Calculated properties

Compound, Space group, System, Theory, Remark, Result
trigonal elemental selenium, P3121, under uniaxial strain of +4.5% in the [11-20] direction, LDA, doubtful: it relaxed to a cell whose proportions differ from the given one's by over 8%, lowest optical-branch frequency at the BZ center (negative for an imaginary mode) 130.7 cm⁻¹
Ga4N3P, Amm2, -, r²SCAN, -, bulk modulus B0 148 GPa
Co2CaB2N, I4/mmm, -, r²SCAN, -, calculated bandgap 0.0 eV
Hf4CN2, I-4m2, -, rev-vdW-DF2, -, volume per atom 13 Å³/atom